Computed values

- Mn3V2O8 (space group Cmce): PBE+U magnetic moment 5.00 μB per formula unit
- MnGa2O4 (space group C2/m): LDA (remark: not the ground state) magnetic moment 5.00 μB per formula unit
- trigonal CoPtGa2Te6 (space group P-3m1): r²SCAN+rVV10 (remark: the magnetic order is undecided) magnetic moment 0.46 μB per formula unit
- MgTeSe (space group Pmn21): optB86b-vdW magnetic moment 0.00 μB per formula unit
- TbH3 (space group C2/m): r2SCAN (remark: 4f moments left out) magnetic moment 0.00 μB per formula unit
- rocksalt EuS: r²SCAN+D3 magnetic moment 6.99 μB per formula unit
- monoclinic Li4CoCrO6 (space group C2): r²SCAN+U magnetic moment 3.0 μB per formula unit
- rhombohedral NaNbMoO6 (space group R3): r²SCANh magnetic moment 0.00 μB per formula unit
- trigonal RhNiCu (space group P3m1): LDA magnetic moment 0.79 μB per formula unit
- CaLa3Bi2 (space group P-4m2): r²SCAN+rVV10 magnetic moment 0.00 μB per formula unit
- orthorhombic RaTe (space group Cmcm): HSE06+D3 magnetic moment 0.00 μB per formula unit
- monoclinic TlBaScBr6 (space group P21): r²SCAN+rVV10 magnetic moment 0.00 μB per formula unit